DFT results

## Si/Ge0.8125Si0.1875 heterojunction (substrate: Si(001))
HSE06 with spin–orbit coupling results
Ec(second layer) - Ec(first layer): 0.298 eV
Ev(first layer) - Ev(second layer): -0.850 eV
theoretical Eg(first layer): 1.123 eV
theoretical Eg(second layer): 0.571 eV

## YCo3O6 (space group C2/m), V on Co's site, site 4h at 0 0.17 0.5, in equilibrium with the phases into which the crystal would decompose
r2SCAN with HSE06 band edges results
defect formation energy of the 0 charge state for EF at the valence band edge: 3.16 eV
defect formation energy of the -1 charge state for EF at the valence band edge: 6.22 eV
defect formation energy of the -3 charge state for EF at the valence band edge: 14.20 eV

## KYMgSe3 (space group Cmcm)
r2SCAN+rVV10 results
electron effective mass for density of states calculations: 0.73 m_0
conduction band effective density of states Nc at 300 K: 1.6e+19 cm⁻³
energy separation to the next conduction band: 0.23 eV
hole eff. mass: 1.6 m_0
effective hole mass for density of states calculations: 4.0 m_0
effective valence band density of states (300 K): 2e+20 cm⁻³

## MnNpO4(OH)2 (space group P-1)
r2SCAN+U results
volume: 10.8 A^3/atom

## AlB4As3P2 (space group Fmm2)
LDA results
mean density of states in a window of roughly ±0.2 eV centred on EF: 0.047 states/eV per atom

## Sr3CaSn4O12 (space group Pm)
r²SCAN results
⟨V_Bader⟩(Sr): 15.7 Å^3
⟨V_Bader⟩(Ca): 12.2 Å^3
⟨V_Bader⟩(Sn): 9.6 Å^3
⟨V_Bader⟩(O): 13.6 Å^3

## NaHIBr (space group Cm)
r2SCAN+rVV10 results
valence-band separation Ev1 − Ev2: 0.01 eV

## NdCuCoP2 (space group I-4m2)
PET-OMat-S (machine-learned potential) results
modulus of rigidity (Hill average): 65.01 GPa
aggregate Young's modulus Y (VRH): 162.9 GPa
single-crystal elastic constant C11: 229.4 GPa
single-crystal elastic constant C12: 64.87 GPa
single-crystal elastic constant C13: 79.00 GPa
single-crystal elastic constant C33: 122.6 GPa

## Ca6As2PI3 (space group C2/m)
r2SCAN+rVV10 results
electron effective mass for density of states calculations: 1.1 m_0
conduction band effective density of states Nc at 300 K: 3e+19 cm⁻³
energy separation to the next conduction band: 0.49 eV
hole eff. mass: 1.8 m_0
effective hole mass for density of states calculations: 2.6 m_0
effective valence band density of states (300 K): 1.1e+20 cm⁻³

## La4Al3O10 (space group I4/mmm)
r²SCAN results
volume: 11.7 A^3/atom

## BiThNSe2 (space group P4/nmm), temperature: 300
Boltzmann equation in PET-MAD, on a structure that the potential relaxed and DFT didn't results
MLIP-BTE fraction of phonon thermal conductivity arising from intermode tunneling at 300 K: 5.65 %
τ_4ph⁻¹/τ_tot⁻¹ for heat-carrying phonons at T = 300 K (machine-learned potential, Boltzmann equation): 8.5 %
phonon mean free path at 50% cumulative lattice thermal conductivity at 300 K (BTE, machine-learning potential): 7.0 nm
κph(300 K) along a from Boltzmann transport with a machine-learned force field: 4.92 W/mK
κL along b at 300 K (BTE, MLIP): 4.92 W/mK
κL,c(300 K) from MLIP + phonon BTE: 0.57 W/mK

## Zr3ZnGa3 (space group C2/m)
r²SCAN results
worst-axis ρ0λ: 35.8 ×10⁻¹⁶ Ω m²

## Sc3Ru4Sn (space group Im-3m)
SCAN results
formation energy: -0.63 eV atom⁻¹

## Fr2RbFeF6 (space group Fm-3m)
r2SCAN with spin–orbit coupling results
Fe orbital moment for magnetization along the a axis: 0.010 μ_B

## Nb2Mn3Pt (space group P6_3/mmc)
r²SCAN results
Nb-site Vzz: 2.10 ×10²¹ V/m²
EFG asymmetry parameter η at the Nb site: 0.70
abs(CQ) for Nb: 16.3 MHz
maximum niobium nuclear quadrupole resonance (NQR) frequency: 2.60 MHz
Mn-site Vzz: 2.21 ×10²¹ V/m²
EFG asymmetry parameter η at the Mn site: 0.19

## CaTaO2N (space group P2_1/c)
r²SCAN results
energy above the convex hull: 51 meV atom⁻¹
E_coh: 6.72 eV atom⁻¹
theoretical density: 7.27 g/cm^3
E_form (SOC): -2.618 eV atom⁻¹

## Al3CO2 (space group R-3m)
r2SCAN+rVV10 results
volume: 11.0 A^3/atom

## Ba4Pd2Ag (space group Cm)
r²SCAN results
⟨q_Bader⟩(Ba): 1.02 e
⟨q_Bader⟩(Pd): -1.46 e
⟨q_Bader⟩(Ag): -1.17 e

## moissanite-6H (SiC), Co atom occupying a Si lattice site, site 2b at 1/3 2/3 0.17
r2SCAN with HSE06 band edges results
300 K emission peak width (FWHM) for capture of a CBM electron by the +1 charge state: 0.42 eV

## HgAsP (space group P1)
r2SCAN shifted to the HSE06 gap results
RI at 589 nm (vibration direction 50° from b): 4.06
n at 589 nm along the indicatrix axis 33° from the crystallographic c axis: 4.20
n at 589 nm along the indicatrix axis 58° from the crystallographic c axis: 5.10

## SrAlO(BO3) (space group Pccn), at 600 K
r²SCAN results
upper cut-off frequency enclosing 50% of the integrated spectral thermal conductivity κ(ω): 86 cm^-1
upper cut-off frequency enclosing 90% of the integrated spectral thermal conductivity κ(ω): 772 cm^-1

## (02-27)-oriented Ba3In4O9 surface (space group R32), top layer Ba2In2O4 (out of Ba3In4O7), then O, from the bulk band edges
r²SCAN results
valence band maximum below the vacuum level: 4.94 eV

## Hf2VSi2Ge (space group Cmmm)
r²SCAN results
volume: 16.2 A^3/atom

## Cs2SiBrCl5 (space group I4mm)
r2SCAN+rVV10 results
formation energy: -1.80 eV atom⁻¹

## La2MnIr3Si4 (space group P-4m2)
r²SCAN results
shortest Ir–Si bond length: 2.43 Å
shortest Mn–Si bond length: 2.50 Å
shortest La–Si bond length: 3.21 Å

## MnMoF6 (space group P-1)
r2SCAN+U results
critical temperature for antiferromagnetic order: 37 K
TMF: 58 K
Curie-Weiss temperature θCW: -23 K
energy span of the magnon dispersion: 16 meV
max. magnon speed: 2.8 km s⁻¹
minimum magnon velocity v_min: 1.3 km s⁻¹

## Sr2VO4 (space group I4/mmm), start: r²SCAN
G0W0 from r2SCAN results
exchange splitting of the conduction band minimum from G0W0 on top of r2SCAN: 0.00 eV
valence band edge spin splitting (G0W0 on r2SCAN): 0.00 eV

## As27Se33.6S39.4 glass (at.%)
a learned potential results
mass per unit volume: 3.407 g/cm^3
number density: 34.552 atoms/nm³
average coordination: 2.268

## Ca2MnAlO5 (space group Ima2)
r2SCAN+U results
Ca 3d partial density of states at the Fermi level per eV per Ca atom: 0.002
Mn 3d partial density of states at the Fermi level per eV per Mn atom: 0.26
Al 3p partial density of states at the Fermi level per eV per Al atom: 0.003
O 2p partial density of states at the Fermi level per eV per O atom: 0.053

## (12-32)-oriented Ho2FeAl3 surface (space group R-3m)
r2SCAN+rVV10 results
workfunction: 3.68 eV

## Ba2Sb (space group I4/mmm)
r²SCAN results
remark: doubtful
mean density of states in a window of roughly ±0.2 eV centred on EF: 0.464 states/eV per atom

## NaCu2 (space group Fd-3m)
r²SCAN results
hyperbolic bandwidth: 0.00 eV
metric chroma (C*): 4
lightness L*: 85
a* value: 2
b* component in CIE L*a*b* color space: 4
lowest principal plasma energy: 5.87 eV